DFT results

crystal; space group; system; theory; work function [eV]
tetragonal RbPb2Sn2 intermetallic; I4/mmm, no. 139; (100) face; r2SCAN+rVV10; 3.53
tetragonal Sc2MgTi intermetallic; P4/mmm, no. 123; (100) face, MgTi termination above 2 Sc; r2SCAN; 3.40
hexagonal LaHg2 intermetallic; P6/mmm, no. 191; (11-20) face, 5.0 Å film; r2SCAN; 3.65
hexagonal scandium gold silicide (ScAuSi); P-6m2, no. 187; (10-11) face, half a plane of Au termination above Si; r2SCAN; 3.69
hexagonal Zr5Sn3 intermetallic; P63/mcm, no. 193; (10-10) face, Sn termination above Zr; r2SCAN; 4.31
orthorhombic Sr2Zn3In5 intermetallic; Ibam, no. 72; (101) face; r2SCAN; 3.77
hexagonal LaPtSn intermetallic; P-62m, no. 189; (10-10) face, La termination above Pt; r2SCAN; 2.73
Pd4Au4Ag intermetallic; -; (100) thin film, about 8 Å thick (on the ordered crystal's own axes), with Cu for the outermost Au; LDA; 5.12
cubic LiPt2Al intermetallic; Fm-3m, no. 225; (110) face; r2SCAN; 4.48
trigonal Au7Ag2 intermetallic; P-31m, no. 162; (10-10) face, 8.6 Å film; HSE06; 4.59
hexagonal SrPd2In intermetallic; P63/mmc, no. 194; (10-12) face; r2SCAN; 3.47
monoclinic SrMg9Ga3 intermetallic; C2/m, no. 12; (010) face, 2 Mg termination above 2 Mg and 2 Ga; r2SCAN; 3.70
monoclinic barium pernitride; C2/c, no. 15; (001) face, half a plane of N termination above half a plane of N and Ba; r2SCAN; 2.82
trigonal Ti3IrCo2 intermetallic; P-3m1, no. 164; (10-10) face, 3.7 Å film; BEEF-vdW; 3.95
tetragonal strontium iridium germanide (SrIrGe3); I4mm, no. 107; (001) face, Sr termination above Ge; r2SCAN; 2.33
MgIrO4; P21/c; (11-1) surface; r2SCAN; 6.76